Calculations on Heusler MnRh2Ge [Fm-3m] with PBEsol yield a conventional cell volume (Z = 4) of 217.3 Å³.

With RPBE, we obtain for Al2NP [P3m1] a cell volume (Z = 1) of 62.52 Å³ and a volume per atom of 15.63 Å³.

Calculations on LaAgMo2O8 [P-3m1] with r²SCAN yield a unit cell volume (12 atoms) of 215.2 Å³.

With r²SCAN, we obtain for paratellurite (TeO2) a unit-cell volume of 180.8 Å³ and a number of atoms in the cell of 12.